First-principles data

| Crystal | Space group | Theory | Remark | Result |
|---|---|---|---|---|
| CuPZr4 | P4/mcc, No. 124 | r2SCAN meta-GGA | - | unit-cell volume (12 atoms) 226.3 Å³ |
| MgRhZr | P4/nmm, No. 129 | HSE06 hybrid DFT | - | unit cell volume 108.6 Å³; number of formula units Z 2; volume per atom 18.10 Å³ |
| Ni2AgSn | Fm-3m | r2SCAN meta-GGA | - | unit cell volume 229.4 Å³; number of atoms in the cell 16; volume per atom 14.34 Å³ |
| HfScTi4 | P-6, No. 174 | r2SCAN+SOC | - | unit cell volume (6 atoms) 114.8 Å³ |
| CdMgTe2 | P-6m2, No. 187 | rev-vdW-DF2 | - | volume of the conventional unit cell 286.2 Å³; number of atoms in the cell 8; volume per atom 35.77 Å³ |
| zinc nitride fluoride | I-42d, No. 122 | r2SCAN meta-GGA | - | unit cell volume (16 atoms) 210.7 Å³ |
| AuBaPdZn | R3m, No. 160 | r2SCAN meta-GGA | - | cell volume V (hexagonal axes, Z = 3) 293.2 Å³ |
| CoSb3V5 | P63/mcm, No. 193 | DFT (PBE) | - | volume of the conventional unit cell 284.9 Å³; number of atoms in the cell 18 |
| dilanthanum triselenide | Fddd, No. 70 | r2SCAN+D3(BJ) | - | conventional cell volume 2768 Å³; number of formula units Z 16 |
| C2NY6 | C2/m, No. 12 | optB86b-vdW | - | unit cell volume (18 atoms) 391.9 Å³ |
| Ag2Ba2La2S5Se | Cm, No. 8 | r2SCAN meta-GGA | - | unit cell volume 652.8 Å³; number of atoms in the cell 24; volume per atom 27.20 Å³ |
| BaCaO4Sr2 | P4/mmm, No. 123 | DFT (PBEsol) | - | unit-cell volume 137.7 Å³; number of formula units Z 1 |
| AlHg7 | Fm-3m, No. 225 | r2SCAN meta-GGA | - | unit cell volume 793.7 Å³; number of formula units Z 4 |
| RuSi2 | Immm, No. 71 | MACE-MPA-0 (machine-learned potential) | doubtful: it relaxed to a cell whose proportions differ from the given one's by over 8% | unit-cell volume (Z = 2) 84.70 Å³ |
| BaMg4GeAs2 | R-3m | r2SCAN+rVV10 | - | unit cell volume (hexagonal axes, Z = 3) 593.0 Å³; volume per atom 24.71 Å³ |
| GaV4Te4Se4 | F-43m | r2SCAN meta-GGA | - | unit-cell volume 1242 Å³; number of formula units Z 4 |